When Sc3Ni5Ga6 (Pmmn) is calculated with r2SCAN, the plasma energy is 3.33 eV, the root-mean-square Fermi velocity is 3.33 ×10⁵ m/s, the interconnect figure of merit ρλ is 16.5 ×10⁻¹⁶ Ω m², the minimum plasma energy ħω_p is 1.98 eV, the highest plasma frequency ω_p in any direction is 4.82 eV and the resistivity scaling figure of merit ρλ for the best axis is 8.75 ×10⁻¹⁶ Ω m².

When hexagonal YbGa2 (#194) is calculated with r2SCAN, the plasma energy is 2.34 eV, the root-mean-square Fermi velocity is 4.00 ×10⁵ m/s, the interconnect figure of merit ρλ is 38.7 ×10⁻¹⁶ Ω m², the minimum plasma energy ħω_p is 1.53 eV, the highest plasma frequency ω_p in any direction is 2.65 eV and the resistivity scaling figure of merit ρλ for the best axis is 31.1 ×10⁻¹⁶ Ω m².

We ran r2SCAN on monoclinic La4Rh2Cu (#8) and found that its plasma energy is 2.45 eV, its root-mean-square Fermi velocity is 2.93 ×10⁵ m/s, its interconnect figure of merit ρλ is 26.3 ×10⁻¹⁶ Ω m², its minimum plasma energy ħω_p is 2.26 eV, its highest plasma frequency ω_p in any direction is 2.64 eV and its resistivity scaling figure of merit ρλ for the best axis is 23.1 ×10⁻¹⁶ Ω m².

We ran r2SCAN+rVV10 on rhombohedral AuSn2Se (#166) and found that its plasma energy is 6.92 eV, its root-mean-square Fermi velocity is 10.3 ×10⁵ m/s, its interconnect figure of merit ρλ is 11.2 ×10⁻¹⁶ Ω m², its minimum plasma energy ħω_p is 6.69 eV, its highest plasma frequency ω_p in any direction is 7.37 eV and its resistivity scaling figure of merit ρλ for the best axis is 9.75 ×10⁻¹⁶ Ω m².

When hexagonal CePd2Zn3 (#191) is calculated with r2SCAN, the plasma energy is 5.34 eV, the root-mean-square Fermi velocity is 5.46 ×10⁵ m/s, the interconnect figure of merit ρλ is 10.5 ×10⁻¹⁶ Ω m², the minimum plasma energy ħω_p is 4.47 eV, the highest plasma frequency ω_p in any direction is 6.74 eV and the resistivity scaling figure of merit ρλ for the best axis is 7.09 ×10⁻¹⁶ Ω m².

We ran r2SCAN on orthorhombic Ca3Ga8 (#71) and found that its plasma energy is 4.34 eV, its root-mean-square Fermi velocity is 7.33 ×10⁵ m/s, its interconnect figure of merit ρλ is 21.1 ×10⁻¹⁶ Ω m², its minimum plasma energy ħω_p is 1.69 eV, its highest plasma frequency ω_p in any direction is 5.28 eV and its resistivity scaling figure of merit ρλ for the best axis is 13.9 ×10⁻¹⁶ Ω m².

When tetragonal VPt6Zn (#123) is calculated with r2SCAN, the plasma energy is 4.09 eV, the root-mean-square Fermi velocity is 3.44 ×10⁵ m/s, the interconnect figure of merit ρλ is 10.8 ×10⁻¹⁶ Ω m², the minimum plasma energy ħω_p is 3.19 eV, the highest plasma frequency ω_p in any direction is 4.47 eV and the resistivity scaling figure of merit ρλ for the best axis is 9.22 ×10⁻¹⁶ Ω m².

We ran r2SCAN on La4Zn2Al (R-3m) and found that its plasma energy is 2.08 eV, its root-mean-square Fermi velocity is 2.63 ×10⁵ m/s, its interconnect figure of merit ρλ is 32.9 ×10⁻¹⁶ Ω m², its minimum plasma energy ħω_p is 1.83 eV, its highest plasma frequency ω_p in any direction is 2.19 eV and its resistivity scaling figure of merit ρλ for the best axis is 29.6 ×10⁻¹⁶ Ω m².

When tetragonal LuTiGe (#129) is calculated with r2SCAN, the plasma energy is 2.85 eV, the root-mean-square Fermi velocity is 3.90 ×10⁵ m/s, the interconnect figure of merit ρλ is 25.2 ×10⁻¹⁶ Ω m², the minimum plasma energy ħω_p is 1.62 eV, the highest plasma frequency ω_p in any direction is 3.30 eV and the resistivity scaling figure of merit ρλ for the best axis is 19.4 ×10⁻¹⁶ Ω m².

We ran r2SCAN on tetragonal Ca2Au3Ga4Sb (#115) and found that its plasma energy is 4.72 eV, its root-mean-square Fermi velocity is 7.69 ×10⁵ m/s, its interconnect figure of merit ρλ is 17.7 ×10⁻¹⁶ Ω m², its minimum plasma energy ħω_p is 3.46 eV, its highest plasma frequency ω_p in any direction is 5.23 eV and its resistivity scaling figure of merit ρλ for the best axis is 14.4 ×10⁻¹⁶ Ω m².

When tetragonal Y5Ir4Au (#123) is calculated with r2SCAN, the plasma energy is 4.22 eV, the root-mean-square Fermi velocity is 7.18 ×10⁵ m/s, the interconnect figure of merit ρλ is 20.8 ×10⁻¹⁶ Ω m², the minimum plasma energy ħω_p is 4.11 eV, the highest plasma frequency ω_p in any direction is 4.42 eV and the resistivity scaling figure of merit ρλ for the best axis is 20.3 ×10⁻¹⁶ Ω m².

When monoclinic Au3In2Bi2 (#12) is calculated with r2SCAN+rVV10, the plasma energy is 5.65 eV, the root-mean-square Fermi velocity is 9.15 ×10⁵ m/s, the interconnect figure of merit ρλ is 14.9 ×10⁻¹⁶ Ω m², the minimum plasma energy ħω_p is 4.29 eV, the highest plasma frequency ω_p in any direction is 6.45 eV and the resistivity scaling figure of merit ρλ for the best axis is 12.1 ×10⁻¹⁶ Ω m².

When monoclinic TiVMo4 (#12) is calculated with r2SCAN, the plasma energy is 6.41 eV, the root-mean-square Fermi velocity is 6.05 ×10⁵ m/s, the interconnect figure of merit ρλ is 7.73 ×10⁻¹⁶ Ω m², the minimum plasma energy ħω_p is 5.30 eV, the highest plasma frequency ω_p in any direction is 6.94 eV and the resistivity scaling figure of merit ρλ for the best axis is 6.67 ×10⁻¹⁶ Ω m².

When hexagonal Zr2Co3Ga (#194) is calculated with r2SCAN, the plasma energy is 2.01 eV, the root-mean-square Fermi velocity is 2.36 ×10⁵ m/s, the interconnect figure of merit ρλ is 31.1 ×10⁻¹⁶ Ω m², the minimum plasma energy ħω_p is 1.63 eV, the highest plasma frequency ω_p in any direction is 2.61 eV and the resistivity scaling figure of merit ρλ for the best axis is 19.7 ×10⁻¹⁶ Ω m².

When InGa2Sn2 (P4/mbm) is calculated with r2SCAN, the plasma energy is 8.09 eV, the root-mean-square Fermi velocity is 10.9 ×10⁵ m/s, the interconnect figure of merit ρλ is 8.78 ×10⁻¹⁶ Ω m², the minimum plasma energy ħω_p is 7.03 eV, the highest plasma frequency ω_p in any direction is 9.87 eV and the resistivity scaling figure of merit ρλ for the best axis is 6.37 ×10⁻¹⁶ Ω m².

When TiPdSn (P63/mmc) is calculated with r2SCAN, the plasma energy is 2.93 eV, the root-mean-square Fermi velocity is 3.19 ×10⁵ m/s, the interconnect figure of merit ρλ is 20.1 ×10⁻¹⁶ Ω m², the minimum plasma energy ħω_p is 2.57 eV, the highest plasma frequency ω_p in any direction is 3.54 eV and the resistivity scaling figure of merit ρλ for the best axis is 15.1 ×10⁻¹⁶ Ω m².